Calculations on trigonal ZrHfSe₄ (space group P-3m1) with PBE+D3(BJ) yield a unit cell volume of 145.7 Å³ and a number of formula units Z of 1.
Calculations on cubic Ge₃P₄ (space group P-43m) with DFT (LDA) yield a unit cell volume of 134.0 Å³ and a number of formula units Z of 1.
Calculations on cubic Ru₆Ca₄O₁₉ (space group I23) with DFT-r2SCAN yield a unit cell volume (Z = 2) of 746.5 Å³.
With DFT-r2SCAN, we obtain for cubic CuPbK₂Br₆ (space group Fm-3m) a unit cell volume (40 atoms) of 1299 Å³.
With PET-OMat-S (machine-learned potential), we obtain for orthorhombic Cu₂CdAuCe₄ (space group Pmmm) a unit cell volume (8 atoms) of 179.6 Å³.
Calculations on trigonal Se₃O₄ (space group P3₁21) with r2SCAN+rVV10 yield a unit cell volume of 388.5 Å³ and a number of formula units Z of 3.
Calculations on orthorhombic MgCa₂AsSb (space group Cmc2₁) with SevenNet-0 (machine-learned potential) yield a unit cell volume (20 atoms) of 565.4 Å³.
With DFT-r2SCAN, we obtain for cubic In₂ZnS₄ a unit cell volume of 1205 Å³, a number of formula units Z of 8 and a volume per atom of 21.52 Å³.
Calculations on AlP3O9 (space group P21/c) with r2SCAN+rVV10 yield a unit cell volume (Z = 4) of 820.0 Å³.
Calculations on cubic Al₂Yb (space group Fd-3m) with DFT-HSE06 yield a unit cell volume (24 atoms) of 506.9 Å³.
With MACE-MPA-0 (machine-learned potential), we obtain for orthorhombic Ag₆Eu₂SrSi₆ (space group Fmmm) a unit cell volume (60 atoms) of 1211 Å³ and a volume per atom of 20.18 Å³.
Calculations on tetragonal Ni₆CoMn (space group P4/mmm) with DFT-PBEsol yield a unit cell volume (8 atoms) of 85.11 Å³ and a volume per atom of 10.64 Å³.